Calculated properties

Q: What does PET-MAD-S 1.6 (machine-learned potential) give for LuTaSe4 (space group P2/c)?
A: The volume of the unit cell is 292.6 Å³ and the number of formula units Z is 2.

Task: estimate the PBE result for n = 3 Ruddlesden–Popper Sr4Ti3O10.
Answer: volume of the unit cell (34 atoms) 438.7 Å³